First-principles data

Formula & Space group & Functional & Mean Pb-site bond distance (CN = 6) [Å] \\
\hline
Ge$_{6}$PbS$_{2}$Se$_{5}$ & C2/m, #12 & DFT-PBEsol & 2.973 \\